Computed values

tetragonal CoFe2Ni in I4/mmm was studied in PBEsol, where its conventional cell volume (8 atoms) equals 86.24 Å³.